Calculated properties

1. CrNb₂Se₆ (P1̄): r2SCAN+rVV10 largest spin moment within a sphere 2.69 μB
2. Cu₃O₂(PO₄) (Cmc2₁): DFT-r2SCAN largest spin moment within a sphere 0.67 μB, best other order less best altermagnet -4.2 meV per magnetic atom
3. TiMnRh₂ (P4/mmm): DFT-r2SCAN largest spin moment within a sphere 4.07 μB
4. Cu₄PtO₅ (P2/m): r2SCAN+U largest spin moment within a sphere 0.59 μB
5. Gd3NbO7 (Cmcm): DFT-r2SCAN largest spin moment within a sphere 6.87 μB, mean spin splitting in the top 1 eV of filled states 0.008 eV, mean spin splitting in the bottom 1 eV of empty states 0.002 eV, best other order less best altermagnet 0.1 meV per magnetic atom
6. Ti₂VNi₂Al₅ (P4/mbm): DFT-r2SCAN largest spin moment within a sphere 1.73 μB, best other order less best altermagnet -86 meV per magnetic atom
7. ZrNbCo (Imma): DFT-r2SCAN largest spin moment within a sphere 1.05 μB, best other order less best altermagnet -11 meV per magnetic atom
8. EuIr₃Ge₇ (R3̄c): DFT-r2SCAN largest spin moment within a sphere 6.65 μB, mean spin splitting in the top 1 eV of filled states 0.015 eV, mean spin splitting in the bottom 1 eV of empty states 0.012 eV, largest spin polarisation of a current 0.0 %, best other order less best altermagnet -1.2 meV per magnetic atom
9. CuNiFeTe₃ (P2₁/m): r2SCAN+rVV10 largest spin moment within a sphere 3.22 μB
10. CoNb₂Se₄S₂ (C2/m): r2SCAN+rVV10 largest spin moment within a sphere 1.17 μB
11. CrAgAl₂ (P4/mmm): DFT-r2SCAN largest spin moment within a sphere 2.48 μB
12. CoNi3Al4 (P4/mmm): DFT-r2SCAN largest spin moment within a sphere 0.71 μB
13. ZrTa₂Mn₉ (R3̄m): DFT-r2SCAN largest spin moment within a sphere 3.24 μB
14. Na3MnTi2S6 (P-1): DFT-r2SCAN largest spin moment within a sphere 4.27 μB
15. U2Rh3Si5 (Ibam): DFT-r2SCAN largest spin moment within a sphere 2.27 μB, best other order less best altermagnet -19 meV per magnetic atom
16. Hf₃Mn₂Fe₇ (R3̄m): DFT-r2SCAN largest spin moment within a sphere 3.09 μB